Task: estimate the WC result for tetragonal PbGe$_{3}$ in P$\bar{4}$m2 (+0.5% (110) biaxial strain).
Answer: DOS near E$_{F}$ (about ±0.2 eV) 0.121 states/eV per atom

Q: What does r2SCAN+rVV10 with HSE06 band edges give for I$\bar{4}$2d ZnSnSb$_{2}$(110) on a Cmcm MgTi$_{2}$O$_{5}$(001) substrate?
A: The valence band offset of the film with respect to the substrate is 3.04 eV and the conduction band offset of the film with respect to the substrate is -1.05 eV.

Q: What does r2SCAN+rVV10 with HSE06 band edges give for P21/m HfSe3(10-1) on I4/mmm La2O2Te(103)?
A: The valence band offset of the film with respect to the substrate is 0.120 eV and the conduction band offset of the film with respect to the substrate is -1.67 eV.

Task: estimate the DFT-r2SCAN result for tetragonal BeMgTe$_{2}$ in I$\bar{4}$2d.
Answer: calculated density 4.32 g cm⁻³, energy relative to competing phases 39 meV/atom and cohesive energy 3.24 eV per atom

Task: estimate the DFT-r2SCAN result for a film of LaSn$_{3}$ on Si(110).
Answer: interfacial energy 0.84 J m-2

Q: What does WC give for hexagonal GdCsO$_{2}$ in P6$_{3}$/mmc?
A: The net magnetic moment μ is 1.75 μ_B/atom.

Task: estimate the r2SCAN+rVV10 result for orthorhombic InK$_{3}$Sb$_{2}$ in Ibam.
Answer: mean Bader basin volume V$_{Bader}$ of K 26.2 Å^3, mean Bader basin volume V$_{Bader}$ of In 25.9 Å^3 and mean Bader basin volume V$_{Bader}$ of Sb 63.1 Å^3

Task: estimate the DFT (LDA) result for Cu2O in Pn-3m (+4.5% shear strain between [110] and [001]).
Answer: lowest optical phonon frequency at Γ (imaginary shown as negative) 50.76 cm-1

Task: estimate the DFT-HSE06 result for rhombohedral BiAlB$_{2}$O$_{6}$ in R$\bar{3}$.
Answer: calculated direct band gap 5.80 eV

Task: estimate the vdW-DF-cx result for CoTiO3 in R-3 (remark: in its own antiferromagnetic order).
Answer: net magnetic moment μ 0.00 μ_B/atom

Q: What does DFT-HSE06 give for an O self-interstitial in tetragonal strontium tungsten oxide in P4/nbm?
A: The (2+/+) charge transition level above the VBM is 0.50 eV, the (2+/+) charge transition level below the CBM is 4.84 eV, the (+/0) charge transition level above the VBM is 1.34 eV, the (+/0) charge transition level below the CBM is 4.00 eV, the (0/2−) charge transition level above the VBM is 2.84 eV and the (0/2−) charge transition level below the CBM is 2.50 eV.

Q: What does DFT (LDA) give for cubic PdVSb in F$\bar{4}$3m (at a pressure of 2.5 GPa)?
A: The calculated energy band gap is 0.00 eV.

Task: estimate the DFT-r2SCAN result for the (130) surface of ThGe2 in Cmmm (remark: on (130), with the saddle 0.72 eV below the gas).
Answer: ΔE‡_diss from H$_{2}$O(g) (r²SCAN) 0.00 eV

Q: What does DFT-PBEsol give for rhombohedral Cd$_{3}$MgS$_{4}$ in R3m (-4.5% biaxial strain in (10$\bar{1}$0), no Poisson relaxation)?
A: The lowest optical phonon frequency at Γ (imaginary shown as negative) is 23.19 cm-1.

Q: What does DFT-r2SCAN give for the Ga–Si complex (Ga$_\text{As}$–Si$_\text{As}$) in zincblende gallium monoarsenide?
A: The E$_{b}$ ((Ga$_\text{As}$–Si$_\text{As}$)[0] from Ga$_\text{As}$[+] + Si$_\text{As}$[−], energy released on pairing) is 0.36 eV, the E$_{b}$ ((Ga$_\text{As}$–Si$_\text{As}$)[−] from Ga$_\text{As}$[0] + Si$_\text{As}$[−], energy released on pairing) is 0.18 eV, the E$_{b}$ ((Ga$_\text{As}$–Si$_\text{As}$)[2−] from Ga$_\text{As}$[−] + Si$_\text{As}$[−], energy released on pairing) is -0.13 eV and the E$_{b}$ ((Ga$_\text{As}$–Si$_\text{As}$)[3−] from Ga$_\text{As}$[2−] + Si$_\text{As}$[−], energy released on pairing) is -0.54 eV.

Q: What does r2SCAN+rVV10 give for a (100) slab of monoclinic dithallium tritelluride in C2/c (top layer Tl, then Te, from the bulk band edges)?
A: The surface electron affinity is 3.67 eV.

Q: What does DFT-r2SCAN give for the (110) surface of VN in I4/mmm?
A: The E$_{surf}$ is 1.21 J m-2.

Task: estimate the DFT-r2SCAN result for monoclinic HfCr$_{2}$Li$_{3}$S$_{6}$ in C2/m.
Answer: mean Bader basin volume V$_{Bader}$ of Li 3.6 Å^3, mean Bader basin volume V$_{Bader}$ of Cr 10.3 Å^3, mean Bader basin volume V$_{Bader}$ of Hf 11.9 Å^3 and mean Bader basin volume V$_{Bader}$ of S 26.4 Å^3

Q: What does DFT-HSE06 give for triclinic Nb$_{4}$Na$_{13}$O$_{17}$ in P$\bar{1}$?
A: The calculated direct band gap is 2.91 eV.

Task: estimate the r2SCAN+rVV10 result for monoclinic GaCdIBr$_{4}$ in C2/m.
Answer: E$_{f}$ -0.82 eV per atom

Task: estimate the DFT-HSE06 result for tetragonal CoTl$_{3}$Br$_{5}$ in I4/mcm.
Answer: calculated energy band gap 3.16 eV

Q: What does r2SCAN+rVV10 give for trigonal OsNaKCl$_{6}$ in P312?
A: The atomization energy per atom with SOC is 3.36 eV per atom.

Task: estimate the r2SCAN+rVV10 result for triclinic SnAg$_{2}$SrSeS$_{3}$ in P1.
Answer: Sn a-axis RMS displacement at 298 K 0.112 angstrom, rms displacement of Sn along the b axis at 298 K 0.111 angstrom, 298 K rms displacement ⟨u_c²⟩^(1/2) of tin atoms 0.110 angstrom, Se a-axis RMS displacement at 298 K 0.136 angstrom, rms displacement of Se along the b axis at 298 K 0.120 angstrom and 298 K rms displacement ⟨u_c²⟩^(1/2) of selenium atoms 0.129 angstrom

Task: estimate the DFT-r2SCAN result for rhombohedral Ga$_{5}$Rh$_{10}$Mn$_{4}$Cr in R$\bar{3}$m.
Answer: zz component of the Cr electric-field-gradient tensor in its principal axis system -0.51 ×10²¹ V/m², quadrupole asymmetry parameter for chromium 0.00, size of the Cr NMR quadrupolar coupling C$_{Q}$ 1.86 MHz and highest zero-field quadrupole resonance frequency of the Cr nuclei 0.929 MHz

Q: What does DFT-r2SCAN give for tetragonal calcium hafnium oxide in I4/mcm?
A: The V/N is 12.9 Å³/atom.

Q: What does r2SCAN+rVV10 give for tetragonal HgTl$_{2}$CsCl$_{5}$ in I4/mcm?
A: The occupied Hg 5d band centre relative to the VBM is -6.14 eV, the Cl 3p PDOS per atom integrated over occupied states is 5.6 and the occupied Cl 3p band centre relative to the VBM is -1.96 eV.

Task: estimate the r2SCAN+rVV10 result for rhombohedral La$_{7}$PCl$_{12}$ in R$\bar{3}$.
Answer: splitting of the top two valence bands 0.12 eV

Q: What does DFT-HSE06 give for Al substituting for Mg in trigonal Mg$_{2}$BaSb$_{2}$ in P$\bar{3}$m1?
A: The (+/0) charge transition level above the VBM is 1.34 eV and the (+/0) charge transition level below the CBM is 0.02 eV.

Task: estimate the r2SCAN+rVV10 shifted to the HSE06 gap result for (C6H8N2)(C6Br2F4) in P-1.
Answer: absorption threshold for vertical transitions at α = 1 μm⁻¹ 4.45 eV, calculated energy difference ΔE (absorption onset minus band gap) 0.25 eV, absorption threshold for vertical transitions at α = 10 μm⁻¹ 5.12 eV, α$_{direct}$ at λ = 589 nm 0.00 per μm and ideal PCE at 0.5 μm absorber thickness (direct transitions only) 0.0 %

Q: What does r2SCAN+rVV10 give for tetragonal InLa$_{5}$S$_{4}$ in I4/m?
A: The width of the hyperbolic region is 0.00 eV and the mean ε2 over 800–2500 nm (interband only, no Drude term) is 21.

Q: What does DFT-r2SCAN give for triclinic Rh$_{2}$Sr$_{13}$ in P$\bar{1}$?
A: The energy above the ground-state hull is 6 meV/atom, the cohesive energy is 2.41 eV per atom and the calculated density is 3.05 g cm⁻³.

Task: estimate the GW (G0W0 from r2SCAN) result for orthorhombic GaInSeS$_{2}$ in Cmc2$_{1}$.
Answer: calculated energy band gap 2.65 eV